First-principles data

| Compound | Symmetry | Theory | Result |
|---|---|---|---|
| PmScS3 | No. 62 | r²SCAN | volume of the unit cell (20 atoms) 441.0 Å³; volume per atom 22.05 Å³ |
| Rb2CdZn2O4 | No. 12 | r²SCAN+D4 | unit-cell volume 285.6 Å³; number of formula units Z 2 |